Calculated properties

DFT (PBEsol) gives Ba3W2O9 [R-3m] a cell volume (hexagonal axes) of 583.8 Å³ and a number of formula units Z of 3.

HSE06 hybrid DFT gives SrTiF6 [R-3m] a volume of the unit cell (hexagonal axes, 24 atoms) of 317.3 Å³ and a volume per atom of 13.22 Å³.

r2SCAN meta-GGA gives SrMgCu2Ga2 [P-3m1] a cell volume of 117.0 Å³ and a number of atoms in the cell of 6.

r2SCAN+rVV10 gives K2OsO2(OH)4 [I4/mmm] a unit cell volume of 268.1 Å³ and a number of formula units Z of 2.

EAM (force field) predicts that Co2Pt2PdNi [C2/m] has a cell volume (12 atoms) of 154.3 Å³.

r2SCAN meta-GGA predicts that Ti3C [P6322] has a unit-cell volume (8 atoms) of 115.7 Å³.

r2SCAN meta-GGA gives MnGa2Se4 [I-4] a conventional cell volume (Z = 2) of 352.7 Å³.

DFT-LDA predicts that TaCoNiGa [F-43m] has a unit cell volume of 199.2 Å³ and a number of formula units Z of 4.

HSE06 hybrid DFT gives YCuZn5 [P4/mmm] a unit cell volume (7 atoms) of 125.3 Å³.

HSE06 hybrid DFT gives Ti2InN [R-3m] a unit cell volume (hexagonal axes) of 169.6 Å³ and a number of formula units Z of 3.

SOGGA11 gives BaSbAsP [Cm] a unit-cell volume (16 atoms) of 464.6 Å³.

PBE+D3(BJ) predicts that TaMoSe3Te [P3m1] has a unit-cell volume of 258.7 Å³ and a number of formula units Z of 2.

r2SCAN+rVV10 gives Cs6H3ClF2 [C2/m] a cell volume (Z = 2) of 748.3 Å³.

r2SCAN+U gives CaCu3Fe2Sb2O12 [Pn-3] a unit cell volume of 422.8 Å³ and a number of formula units Z of 2.

DFT (PBEsol) gives SrCo2Sn2 [I4/mmm] a volume of the conventional unit cell of 203.9 Å³ and a number of atoms in the cell of 10.

DFT-LDA predicts that Cu3CeBi2 [P-3m1] has a unit cell volume of 119.0 Å³ and a number of atoms in the cell of 6.

r2SCAN meta-GGA gives RhPtP [Pcca] a unit cell volume of 176.2 Å³ and a number of atoms in the cell of 12.

TM gives AcCuOTe [P4/nmm] a volume of the conventional unit cell of 167.7 Å³, a number of formula units Z of 2 and a volume per atom of 20.97 Å³.

r2SCAN meta-GGA gives CaMgSn2O6 [R3] a volume of the conventional unit cell (hexagonal axes) of 367.2 Å³ and a number of formula units Z of 3.

r2SCAN+rVV10 gives Ni2SnTe2 [P63/mmc] a unit-cell volume (Z = 2) of 206.6 Å³.

r2SCAN meta-GGA gives Ho2ReB6 [Pbam] a unit cell volume (36 atoms) of 384.5 Å³.

r2SCAN meta-GGA predicts that CdGe2O5 [P-1] has a volume of the unit cell of 180.6 Å³ and a number of atoms in the cell of 16.

HSE03 gives Mg2LaPd2 [I4/mmm] a unit cell volume of 216.8 Å³ and a number of formula units Z of 2.

rVV10 predicts that PbSTe [P63mc] has a unit-cell volume of 174.7 Å³ and a number of atoms in the cell of 6.